Computed values

TiGeSb (P4/nmm)
functional: DFT-r2SCAN
orbital-resolved DOS at E_F for Ti 3d (eV⁻¹ per Ti atom): 0.83
orbital-resolved DOS at E_F for Ge 4s (eV⁻¹ per Ge atom): 0.017
orbital-resolved DOS at E_F for Ge 4p (eV⁻¹ per Ge atom): 0.13
orbital-resolved DOS at E_F for Sb 5s (eV⁻¹ per Sb atom): 0.009
orbital-resolved DOS at E_F for Sb 5p (eV⁻¹ per Sb atom): 0.20

CaCu3S3 (R-3)
functional: DFT-r2SCAN
orbital-resolved DOS at E_F for Ca 3d (eV⁻¹ per Ca atom): 0.12
orbital-resolved DOS at E_F for Cu 3d (eV⁻¹ per Cu atom): 0.65
orbital-resolved DOS at E_F for S 3p (eV⁻¹ per S atom): 0.65

Ti2Ta2Zn (Fmmm)
functional: DFT-r2SCAN
orbital-resolved DOS at E_F for Ti 3d (eV⁻¹ per Ti atom): 0.98
orbital-resolved DOS at E_F for Ta 5d (eV⁻¹ per Ta atom): 0.83
orbital-resolved DOS at E_F for Zn 3d (eV⁻¹ per Zn atom): 0.013

CaCl3F12 (R3c)
functional: DFT-r2SCAN
orbital-resolved DOS at E_F for Ca 3d (eV⁻¹ per Ca atom): 0.031
orbital-resolved DOS at E_F for Cl 3p (eV⁻¹ per Cl atom): 1.84
orbital-resolved DOS at E_F for F 2p (eV⁻¹ per F atom): 0.54

Sr2Ag16In (R3m)
functional: DFT-r2SCAN
orbital-resolved DOS at E_F for Sr 4d (eV⁻¹ per Sr atom): 0.50
orbital-resolved DOS at E_F for Ag 4d (eV⁻¹ per Ag atom): 0.046
orbital-resolved DOS at E_F for In 5s (eV⁻¹ per In atom): 0.11
orbital-resolved DOS at E_F for In 5p (eV⁻¹ per In atom): 0.83

FeZn (Pmma)
functional: DFT-r2SCAN
orbital-resolved DOS at E_F for Fe 3d (eV⁻¹ per Fe atom): 0.57
orbital-resolved DOS at E_F for Zn 3d (eV⁻¹ per Zn atom): 0.011

InVBr4 (C2/m)
functional: r2SCAN+U+rVV10
orbital-resolved DOS at E_F for In 5s (eV⁻¹ per In atom): 0.19
orbital-resolved DOS at E_F for In 5p (eV⁻¹ per In atom): 0.001
orbital-resolved DOS at E_F for V 3d (eV⁻¹ per V atom): 0.070
orbital-resolved DOS at E_F for Br 4p (eV⁻¹ per Br atom): 0.049

Li7Ba2 (R-3m)
functional: DFT-r2SCAN
orbital-resolved DOS at E_F for Ba 5d (eV⁻¹ per Ba atom): 1.38